Calculated properties

Q: What does DFT-r2SCAN give for a neutral C vacancy in B4C (space group Cm) (site 2a at 0.57 0 0.92, C-rich)?
A: The change in net magnetisation is 0.0 μB.

Task: estimate the r2SCAN+U result for rhombohedral TlHg₂UI₆ (space group #148).
Answer: separation of the two highest valence bands in the VBM spin channel 0.00 eV

Task: estimate the HSE06+SOC result for monoclinic SrAg₂SnSe₂S₂ (space group #5).
Answer: Seebeck coefficient along the most conductive principal axis at 600 K without doping -195 μV/K, Seebeck coefficient along the most conductive principal axis at 900 K without doping -128 μV/K, 600 K undoped thermopower along the axis of second-highest σ 103 μV/K, 900 K undoped thermopower along the axis of second-highest σ 113 μV/K, intrinsic S at T = 600 K along the principal axis with the smallest σ -308 μV/K and intrinsic S at T = 900 K along the principal axis with the smallest σ -214 μV/K

Q: What does DFT-r2SCAN give for tetragonal PbGeP₂ (space group #122)?
A: The highest zone-center phonon frequency of the computed cell is 376.1 cm^-1.

Task: estimate the r2SCAN+rVV10 result for monoclinic Cd₂ZrF₈·6H₂O (space group #15).
Answer: monolayer electron affinity 1.60 eV, layer height h from lowest to highest nucleus 6.56 Å, bulk layer spacing d 5.86 Å and minimum interlayer atom–atom distance 1.64 Å

Task: estimate the r2SCAN+rVV10 result for Ba5Hf4TaN10 (space group P4/n).
Answer: net magnetization 0.0 μB/atom

Q: What does r2SCAN+rVV10 shifted to the HSE06 gap give for tetragonal Rb₂PoI₆ (space group #87)?
A: The refractive index for 589 nm light polarised normal to the c axis is 2.80 and the index of refraction for c-polarized light (589 nm) is 2.67.

Task: estimate the GW (G0W0 from PBEsol) result for tetragonal Cs₂Rb₂OIBr (space group #107).
Answer: calculated VBM–CBM gap 2.5 eV